Computed values

| formula | functional | volume of the conventional unit cell [Å³] | number of formula units Z |
|---|---|---|---|
| wurtzite beryllium monoxide | r²SCAN+rVV10 | 27.28 | 2 |